Computed values

Cu3PSe4 (Pmn21), electrons by r2SCAN + SOC (remark: The undoped crystal's own electrons and holes change the coefficient by 10 μV/K or more up to 10¹⁸ per cm³ at 600 K and up to 10¹⁹ at 900 K, and the second set's often at heavier doping and lower temperature too. Those values hang on the gap, and on giving electrons and holes the same relaxation time. r2SCAN usually makes a gap too narrow. HSE06 gives these bands a gap of 1.02 eV) => peak relaxation-time-normalized power factor at room temperature with S at least 100 μV K⁻¹ in absolute value 6.3 ×10¹⁰ W/(m K² s)
Sr9P5N (Cm, monoclinic) by BLYP => CBM effective mass 0.26 m0
RbBr6Cl (P1) by r2SCAN+rVV10 => unsigned quadrupole coupling constant (QCC) of Cl 34.7 MHz, highest-frequency Cl NQR line 19.7 MHz
ordered Cr2In0.5Ga0.5C (P-6m2, hexagonal) by r²SCAN => E_f -0.05 eV/atom
AlBiO4 (Cmmm, orthorhombic) by HSE => theoretical electronic band gap 1.64 eV
Sc2MgC (R-3m, rhombohedral) by r²SCAN => elastic constant C11 170 GPa, elastic constant C12 42.9 GPa, elastic constant C13 15.9 GPa, elastic constant C33 130 GPa, elastic constant C44 26.5 GPa, elastic constant C14 10.8 GPa
AuCu3-type uranium trialuminide, +2.25% [001] uniaxial strain, lateral dimensions fixed by r²SCAN (remark: not the ground state) => net magnetization 0.68 μB/atom
CeCr4S8 (R-3m) by r²SCAN => E_hull 43 meV atom⁻¹, E_coh per atom 4.43 eV/atom, crystallographic density Dx 3.82 g/cc
VSn2S6 (C2/m, monoclinic) by HSE06+D3(BJ) => E_f -0.72 eV/atom
Zr4C3Sb (P6_3/mmc, hexagonal) by r²SCAN => E_f -0.96 eV/atom
K2PbGeO4 (Pmn2_1, orthorhombic) by r²SCAN => E_f -1.73 eV/atom
YZn11Al (C2/m, monoclinic) by r²SCAN => imaginary part of the interband dielectric function at 0.5 eV 46, imaginary part of the interband dielectric function at 0.75 eV 37, imaginary part of the interband dielectric function at 1 eV 41, imaginary part of the interband dielectric function at 1.25 eV 37, imaginary part of the interband dielectric function at 1.5 eV 41, imaginary part of the interband dielectric function at 2 eV 45